Calculated properties

With DFT (PBEsol), we obtain for Dy2MgS4 (Cmc21) a mass per unit volume of 5.40 g/cm^3 and an energy relative to the most stable decomposition products of 37 meV per atom. Experiment gives it a density of 5.26 g/cm³ (MnY2S4 type, X-ray). With r2SCAN meta-GGA, we obtain for a complex of Si-site Ga and Si-site As (Ga_Si–As_Si) in zinc-blende Si0.5Ge0.5 (an ordered alloy) (remark: As_Si–Ga_Si(0) can rearrange into a lower defect) a relative energy of the most stable configuration found at 5.55 Å separation (q = 0, closest pair set to zero) of 0.08 eV. Calculations on ordered NiRhAs0.5P0.5 (P4mm) with r2SCAN meta-GGA yield an EFG Vzz (Ni) of -1.49 ×10²¹ V/m², a (Vxx − Vyy)/Vzz at the Ni site of 0.50, a magnitude of CQ(Ni) of 5.83 MHz, a maximum nickel nuclear quadrupole resonance (NQR) frequency of 3.03 MHz, an EFG Vzz (As) of -4.31 ×10²¹ V/m² and a (Vxx − Vyy)/Vzz at the As site of 0.00. With r2SCAN+rVV10, we obtain for AcK2ScTe4 (P2/m) a distance between the nearest scandium and tellurium atoms of 3.00 Å, a distance between the nearest actinium and tellurium atoms of 3.28 Å and a distance between the nearest potassium and tellurium atoms of 3.40 Å. Calculations on In2Te3(130) surface (Imm2) (terminated by In over Te, from the bulk band edges) with r2SCAN+rVV10 yield a surface IP of 5.42 eV. With r2SCAN meta-GGA, we obtain for Ga2O6TeZn (C2/c) an electron–LO-phonon coupling constant αe of 2.48, an electron-polaron binding energy Eb of 160 meV, a Fröhlich polaron coupling constant for holes of 4.83, a hole polaron binding energy of 323 meV and an average LO phonon energy of 62 meV. Calculations on AgMg3Sc2 (Pmm2) with r2SCAN meta-GGA yield a mass per unit volume of 3.41 g/cm^3. Calculations on Ag3La2Pt4Zn (C222) (+1% biaxial strain in the (100) plane) with HSE06 hybrid DFT yield an average DOS within approximately ±0.2 eV of the Fermi level of 0.274 states/eV per atom, an E_strain of 2.245 meV per atom and an average in-plane normal stress (+ tensile, − compressive) of 1.674 GPa. Calculations on InxGa1−xAs (x = 0.4375)/InAs1−xPx (x = 0.5), strained to InP (001) with HSE06 + spin-orbit coupling yield a barrier height for electrons going from In0.4375Ga0.5625As to InAs0.5P0.5 of 0.065 eV, a barrier height for holes going from In0.4375Ga0.5625As to InAs0.5P0.5 of 0.142 eV, a computed bandgap of In0.4375Ga0.5625As of 0.627 eV and a computed bandgap of InAs0.5P0.5 of 0.834 eV. With WC, we obtain for Ga2InSn (P4/mmm) an average DOS within approximately ±0.2 eV of the Fermi level of 0.445 states/eV per atom. With r2SCAN+rVV10, we obtain for BiMo2O10 (P21/m) an effective mass of holes in a direction inclined at 3° to [101] of 11 m0 and an effective mass of holes in a direction inclined at 2° to [10−1] of 35 m0. Calculations on GeNdRh (Pnma) with r2SCAN meta-GGA yield an unscreened Drude plasma frequency ħω_p of 2.61 eV, a smallest eigenvalue of the unscreened plasma frequency tensor of 2.38 eV, a first (lowest) plasmon energy of 15.69 eV, a fraction of incident sunlight absorbed by an opaque specimen of 49 %, a T_lum (film thickness 10 nm) of 26 % and a width of the hyperbolic frequency range of 0.00 eV. With HSE06 hybrid DFT, we obtain for AlCr3Mg2S8 (R-3m) (remark: without scattering by spins) a κL along a at 300 K (HSE06, BTE) of 19.89 W m⁻¹ K⁻¹, a lattice thermal conductivity along the b axis at 300 K from the Boltzmann transport equation with HSE06 of 19.89 W m⁻¹ K⁻¹, a lattice thermal conductivity along the c axis at 300 K (BTE, HSE06) of 18.14 W m⁻¹ K⁻¹, an average lattice thermal conductivity without isotope scattering at 300 K from the Boltzmann transport equation using HSE06 of 19.63 W m⁻¹ K⁻¹ and a κph at 300 K along the most thermally conductive direction, from the BTE at the HSE06 level of 19.89 W m⁻¹ K⁻¹. Calculations on HgO2Rb2 (I4/mmm) with r2SCAN meta-GGA yield a hull distance of 0.0 meV per atom, an E_coh per atom of 2.68 eV/atom, a mass per unit volume of 5.50 g/cm^3 and a ΔHf (incl. SOC) of -1.170 eV/atom. With HSE06 hybrid DFT, we obtain for holes in the valence band of HoInMg (P-62m) a Seebeck coefficient S at T = 300 K and doping concentration 1e+18 cm⁻³ of -12 μV K⁻¹, a Seebeck coefficient S at T = 300 K and doping concentration 1e+19 cm⁻³ of -12 μV K⁻¹, a Seebeck coefficient S at T = 300 K and doping concentration 1e+20 cm⁻³ of -12 μV K⁻¹ and a Seebeck coefficient S at T = 300 K and doping concentration 1e+21 cm⁻³ of 13 μV K⁻¹. With r2SCAN+rVV10, we obtain for 1T-Se2V a net magnetization of 0.36 μB per atom.